| formula | space group | theory | strongest infrared line wavenumber [cm^-1] | absolute infrared intensity of the most intense band [km/mol] | summed IR intensity ΣI_IR [km/mol] | highest LO frequency of the IR-active modes [cm^-1] |
|---|---|---|---|---|---|---|
| BaBi2F12 | P1 | r2SCAN+rVV10 and r2SCAN | 519 | 282 | 2417 | 613 |